DFT results

formula; symmetry; case; method; remark; result
SnIn2ZnSb4; I-42m; lithium interstitial; a hydrogen-like model (on r2SCAN's band mass); a hydrogen-like estimate; "donor level below the CBM 0.00 eV; depth of the deepest CTL from the closest band edge 0.00 eV"
TaAsO4; Pna2_1; zinc at the arsenic position; r2SCAN, against HSE06's band edges; -; "donor level below the CBM 3.63 eV; zinc acceptor ionization energy 0.83 eV; depth of the deepest CTL from the closest band edge 0.83 eV"
wurtzite-stannite SnHgAg2S4; -; fluorine interstitial; r2SCAN+rVV10, against HSE06's band edges; -; "donor level below the CBM 0.83 eV; acceptor ionization energy 0.31 eV; depth of the deepest CTL from the closest band edge 0.31 eV"
K2NiF4-type Ca2SiO4; I4/mmm; aluminum interstitial; r2SCAN, against HSE06's band edges; -; "donor level below the CBM 1.58 eV; acceptor ionization energy 4.55 eV; depth of the deepest CTL from the closest band edge 1.65 eV"
AsS2; P2_1; carbon at the sulfur position; r2SCAN+rVV10, against HSE06's band edges; -; "donor level below the CBM 1.79 eV; acceptor ionization energy 1.66 eV; depth of the deepest CTL from the closest band edge 0.40 eV"
Hf2CaSiO7; Cmcm; interstitial oxygen; r2SCAN, against HSE06's band edges; -; "donor level below the CBM 4.89 eV; acceptor ionization energy 2.43 eV; depth of the deepest CTL from the closest band edge 2.59 eV"
AlAgS2; Pna2_1; beryllium at the aluminum position; r2SCAN+rVV10, against HSE06's band edges; -; "donor level below the CBM 3.13 eV; acceptor ionization energy 0.24 eV; depth of the deepest CTL from the closest band edge 0.24 eV"
ordered Zr0.75Ti0.25O2; I-42m; chromium at the titanium position; r2SCAN, against HSE06's band edges; -; "donor level below the CBM 3.10 eV; acceptor ionization energy 2.96 eV; depth of the deepest CTL from the closest band edge 2.17 eV"